## orthorhombic Ta3Mo5 (Cmmm, No. 65)
r2SCAN+SOC results
unit cell volume: 262.1 Å³
number of atoms in the cell: 16

## monoclinic Cu2CdSiSeTe3 (Cm, No. 8)
GGA-PBEsol results
unit cell volume: 413.7 Å³
number of formula units Z: 2

## monoclinic RhZrTe4 (P2/c, No. 13)
r2SCAN+rVV10 results
cell volume: 331.3 Å³
number of atoms in the cell: 12

## monoclinic VNbO4 (C2/m, No. 12)
r2SCAN meta-GGA results
unit cell volume: 305.4 Å³
number of formula units Z: 4
volume per atom: 12.73 Å³